Calculated properties

[r2SCAN] LaAg3Al2 (P6/mmm): conventional cell volume = 121.4 Å³, number of formula units Z = 1
[r2SCAN] Hf8Au2SiGeC4 (Imm2): unit cell volume = 512.7 Å³, number of formula units Z = 2
[PBEsol] tetragonal VMo2Ti2N5 (I4mm, tetragonal): unit-cell volume (Z = 2) = 188.1 Å³, volume per atom = 9.407 Å³
[MACE-MPA-0 (machine-learned potential)] orthorhombic In7P3As3Sb (Imm2, orthorhombic): volume of the unit cell = 816.1 Å³, number of formula units Z = 2